| Formula | Space group | Case | Functional | Remark | Result | observed |
|---|---|---|---|---|---|---|
| Fe4Co3Pd | I41/amd | - | PET-OMat-S (machine-learned potential) | - | atomic volume 12.2 Å^3/atom | - |
| rhombohedral Te (tellurium) | R-3 | - | HSE | doubtful: it includes the strain energy of another functional's geometry | E − E(P3121) 21.27 meV/atom | - |
| non-crystalline hafnium lutetium oxide (Lu/(Hf+Lu) = 0.32) | - | - | r2SCAN+rVV10 | a learned potential made the glass | gravimetric density 9.434 g cm⁻³; tensile modulus 132.631 GPa; average coordination number of the cations 6.288; average bond length 2.147 Å; formation energy relative to the pure elements -3.749 eV/atom | - |
| NaAcCr2O8 | I-4m2 | - | r²SCAN | - | energy above the ground-state hull 0.0 meV/atom; E_coh 5.27 eV/atom; volumetric mass density 4.34 g cm⁻³; DFT+SOC formation energy -2.413 eV/atom | - |
| monoclinic Mn2Pd2Au | C2/m | - | r²SCAN | - | maximum ρλ over the transport axes 28.0 ×10⁻¹⁶ Ω m² | - |
| Zr2MnGe2 | C2/m | - | r²SCAN | - | zirconium 4d occupation number per atom 3.1; occupied Zr 4d band centre relative to E_F -2.05 eV; manganese 3d occupation number per atom 5.7; occupied Mn 3d band centre relative to E_F -2.70 eV; germanium 4s occupation number per atom 1.3; occupied Ge 4s band centre relative to E_F -9.41 eV | - |
| beta-gallium oxide | C2/m | start: r²SCAN | G0W0 from r2SCAN | - | lowest direct E_g^QP (G0W0 from r2SCAN) 5.04 eV; ΔE_g (direct minus fundamental, G0W0 from r²SCAN) 0.09 eV | smallest direct gap = 4.9 eV (β, ARPES) |
| triclinic MgV4O10 | P-1 | - | r2SCAN+U | - | n-type DOS effective mass 2.3 m0; N_c at 300 K 8.5e+19 per cm³; gap to the next-higher conduction band in the same spin channel 0.28 eV; exchange splitting between the conduction band minima of the two spin channels 0.51 eV; valence-band hole effective mass 3.4 m0; density of states effective mass of holes 3.9 m0 | - |
| tetragonal TiNiIr2 | P4/mmm | 193Ir Mössbauer parameters | r²SCAN | - | isomeric shift of iridium referred to Ir metal 1.03 mm/s | - |
| Hf4N3 | R3m | - | HSE | - | largest absolute integrated magnetization in any Hf atomic sphere 0.11 Bohr magnetons | - |
| Hf3ZrO | Pm-3m | - | BEEF-vdW | - | density of states within about 0.2 eV of the Fermi energy 0.716 states/eV per atom | - |
| orthorhombic Ag3SbTe4 | Pmn21 | - | r2SCAN+rVV10 | - | first moment of the normalized silver partial phonon density of states 79 cm-1; first moment of the normalized antimony partial phonon density of states 129 cm-1; first moment of the normalized tellurium partial phonon density of states 101 cm-1 | - |